Computed values

| Formula | Space group | System | Method | Result |
|---|---|---|---|---|
| C16H18CdN12O2S2 | P-1 | - | r2SCAN+rVV10 | ΔHf -0.12 eV/atom |
| InP2Sb2Tl3 | C2 | at the lattice parameters of Tl3InP2Bi2 | PBEsol | lowest zone-center optical phonon frequency (negative if imaginary) 30.92 cm-1 |
| Sc2InAl2N5 | C2/m | - | PET-OMAD-S (machine-learned potential) | modulus of rigidity (Hill average) 139.0 GPa; E_Hill 339.5 GPa; Poisson's ratio (Voigt–Reuss–Hill average) 0.221; longitudinal sound velocity vl (polycrystalline) 8.574 km/s; shear sound speed (polycrystalline) 5.131 km/s; Debye temperature ΘD from the average sound velocity 775.9 K |
| Co3GaGe2Ti3 | P-62m | double counting: fixed, bands: pbesol, kelvin: 600 | PBEsol+DMFT at 600 K with a fixed double counting, paramagnetic | band gap of the paramagnetic state from DMFT 0.0 eV; ratio of the DMFT effective mass to the band mass 1.62; Sommerfeld parameter γ per f.u. in dynamical mean-field theory (DMFT) 39.0 mJ/(mol K²); maximum persistent local moment μ_loc (one Cartesian component, paramagnetic DMFT) 0.48 μB; largest equal-time local moment along one axis in DMFT 1.63 μB |